{"formula": "Al3ScN4", "sg": "Cm, monoclinic", "case": "Al_Sc", "xc": "r2SCAN with HSE06 band edges", "remark": "further charges may be stable; Its formation energy is below zero at every Fermi level, so either the crystal takes up this defect in bulk, or a competing phase that would limit it isn't listed", "zero phonon line (electron capture at charge +1) [eV]": 4.58, "relaxation energy (electron capture at charge +1) [eV]": 0.70, "mean phonon energy (electron capture at charge +1) [meV]": 74, "lower bound on the Huang Rhys factor (electron capture at charge +1)": 9.4, "classical barrier to nonradiative capture (electron capture at charge +1) [eV]": 5.38, "emission peak if radiative (electron capture at charge +1) [eV]": 3.88}
{"formula": "γ-YPS", "case": "Zr_Y", "xc": "r2SCAN with HSE06 band edges", "zero phonon line (hole capture at charge 0) [eV]": 5.31, "relaxation energy (hole capture at charge 0) [eV]": 1.07, "mean phonon energy (hole capture at charge 0) [meV]": 79, "lower bound on the Huang Rhys factor (hole capture at charge 0)": 13.5, "classical barrier to nonradiative capture (hole capture at charge 0) [eV]": 4.19, "emission peak if radiative (hole capture at charge 0) [eV]": 4.24}